* SnSi5 (P2/c), on the lattice of GeSi5: HSE06 theoretical lowest direct bandgap 0.635 eV
* NaBeSb (P63/mmc), (11-20) surface, 4.1 Å film: HSE06 theoretical lowest direct bandgap 2.244 eV